DFT results

Fe2P (space group P-62m); vdW-DF-cx (remark: in its own antiferromagnetic order); total magnetic moment 0.00 μB/formula unit
KGeTaO₅ (space group Pna2₁); HSEsol; magnetic moment 0.00 μB per formula unit
KNa3Al4S6 (space group C2/m); r2SCAN+rVV10; net magnetic moment 0.00 μB/formula unit
Hf₄CO (space group P2₁/c); PBEsol; net moment m per formula unit 0.00 μB
Hf₆In₂N (space group P-3m1); r2SCAN (remark: the magnetic order is undecided); net moment per formula unit 1.3 μB
PbTa(BF4)F6 (space group P1); r2SCAN+rVV10; net moment per formula unit 0.00 μB
NaAgAl₂Se₄ (space group I-4); r2SCAN+rVV10; net magnetic moment 0.00 μB/formula unit
ilmenite potassium metaantimonate; r2SCAN; magnetic moment 0.00 μB/formula unit